## BiInSe3 (space group Cmc21), Bi vacancy, in the growth that favours it most
r2SCAN+rVV10 with HSE06 band edges results
remark: further charges may be stable
formation energy (charge +1, Fermi level at VBM): 0.69 eV
formation energy (charge 0, Fermi level at VBM): 1.75 eV
formation energy (charge -1, Fermi level at VBM): 2.23 eV
formation energy (charge -3, Fermi level at VBM): 3.38 eV